[rVV10] Si2S3 in R-3m, No. 166 (remark: doubtful: it relaxed to a cell whose proportions differ from the given one's by over 8%): density of states within about 0.2 eV of the Fermi level = 0.243 states/eV per atom
[r²SCAN] La5SbBi4 in I4/m, No. 87, uniaxial [001] strain of -2%: density of states within about 0.2 eV of the Fermi level = 0.078 states/eV per atom, energy relative to the unstrained cell = 6.136 meV/atom, uniaxial stress, positive in tension = -2.698 GPa
[WC] ordered Ba0.5Ca0.5 in Fd-3m, No. 227 (remark: doubtful): density of states within about 0.2 eV of the Fermi level = 1.460 states/eV per atom, mean Fermi velocity = 1.827 10⁵ m/s
[GGA-PBEsol] V6SnSb in Pm-3, No. 200: density of states within about 0.2 eV of the Fermi level = 1.135 states/eV per atom, shear modulus (Hill average) = 67.95 GPa, Young's modulus (Hill average) = 181.6 GPa, elastic constant C11 = 317.7 GPa, elastic constant C12 = 117.9 GPa, elastic constant C44 = 52.25 GPa
[r²SCAN] CrSnO2 in P6_3/mmc, No. 194, biaxial ε∥ = -0.75%, (11-20) plane: density of states within about 0.2 eV of the Fermi level = 0.100 states/eV per atom, spin polarisation near the Fermi level = 4.68 %, largest spin moment on one atom = 2.621 μB, energy relative to the unstrained cell = 1.285 meV/atom, mean in-plane stress, positive in tension = -2.190 GPa
[r²SCAN] TaRhRuCu in F-43m, No. 216: density of states within about 0.2 eV of the Fermi level = 1.047 states/eV per atom, mean Fermi velocity = 2.763 10⁵ m/s
[HSE03] cubic titanium(IV) carbide: density of states within about 0.2 eV of the Fermi level = 0.104 states/eV per atom
[HSE] V2CSb in P6_3/mmc, No. 194: density of states within about 0.2 eV of the Fermi level = 0.570 states/eV per atom
[PBEsol+SOC] TiAgAl2 in I-4m2, (100) surface, 9.7 Å film: density of states within about 0.2 eV of the Fermi level = 0.969 states/eV per atom
[LDA] Mo2NiPt in Pmm2, No. 25, P = 6 GPa: density of states within about 0.2 eV of the Fermi level = 0.794 states/eV per atom, mean Fermi velocity = 3.413 10⁵ m/s
[GGA-PBEsol] IrF4 (iridium(IV) fluoride) in Fdd2, No. 43, biaxial ε∥ = -0.5%, (100) plane: density of states within about 0.2 eV of the Fermi level = 0.698 states/eV per atom, spin polarisation near the Fermi level = -89.40 %, largest spin moment on one atom = 0.657 μB, energy relative to the unstrained cell = 0.280 meV/atom, mean in-plane stress, positive in tension = -0.227 GPa
[r²SCAN] TiPtGe in P6_3mc, No. 186: density of states within about 0.2 eV of the Fermi level = 0.305 states/eV per atom, Drude plasma energy (in the basal plane) = 1.915 eV, resistivity times mean free path, ρλ (mean over directions) = 50.62 10⁻¹⁶ Ω m², resistivity times mean free path, ρλ (in the basal plane) = 50.40 10⁻¹⁶ Ω m², resistivity times mean free path, ρλ (along c) = 51.05 10⁻¹⁶ Ω m²
[HSE] CO2 (carbon dioxide) in Fm-3m, No. 225: density of states within about 0.2 eV of the Fermi level = 0.429 states/eV per atom, mean Fermi velocity = 4.536 10⁵ m/s
[LDA] Ta3W in Cmcm, No. 63: density of states within about 0.2 eV of the Fermi level = 1.023 states/eV per atom
[LDA+U+SOC] Dy2Ni2Te in P-6m2, No. 187: density of states within about 0.2 eV of the Fermi level = 1.164 states/eV per atom, largest spin moment on one atom = 4.892 μB, largest orbital moment on one atom, in size = 1.175 μB
[PBEsol+SOC] CoCuPt8 in Cmmm, No. 65: density of states within about 0.2 eV of the Fermi level = 1.499 states/eV per atom, largest spin moment on one atom = 1.874 μB, largest orbital moment on one atom, in size = 0.084 μB